Simulation summary

tetragonal NbAu4 [I4/m, tetragonal]
functional: r2SCAN
unit cell volume (10 atoms): 174.0 Å³
volume per atom: 17.40 Å³

orthorhombic TiFe2Sn3Bi [Pnma, orthorhombic]
functional: PBE
cell volume: 613.8 Å³
number of atoms in the cell: 28

rhombohedral Sc16SnGe15O56 [R-3m, rhombohedral]
functional: r2SCAN
unit cell volume (hexagonal axes, 264 atoms): 2688 Å³

hexagonal LuPO4 [P6222, hexagonal]
functional: r2SCAN
unit cell volume (18 atoms): 245.5 Å³

tetragonal Ca2MgNP [P4/mmm, tetragonal]
functional: r2SCAN
volume of the conventional unit cell: 93.51 Å³
number of formula units Z: 1

orthorhombic Cr2Co3Ni3 [Fmmm, orthorhombic]
functional: MEAM (force field)
unit-cell volume (Z = 4): 355.9 Å³

NiFe [R-3m]
functional: MACE-MPA-0 (machine-learned potential)
unit cell volume (hexagonal axes, Z = 3): 68.58 Å³

CaGe [Cmcm]
functional: LDA
unit-cell volume: 184.3 Å³
number of formula units Z: 4

Cu2HgBr2I2 [P1]
functional: GFN1-xTB (tight binding)
unit cell volume: 220.3 Å³
number of atoms in the cell: 7
volume per atom: 31.48 Å³

trigonal Sb2CuTe4 [P3m1, trigonal]
functional: rev-vdW-DF2
conventional cell volume (Z = 1): 210.4 Å³
volume per atom: 30.06 Å³

rhombohedral CsSc3Th2Se6 [R-3m, rhombohedral]
functional: r2SCAN
unit cell volume (hexagonal axes): 904.7 Å³
number of atoms in the cell: 36

tetragonal WMoB2 [I41md, tetragonal]
functional: PBE
volume of the unit cell: 166.9 Å³
number of formula units Z: 4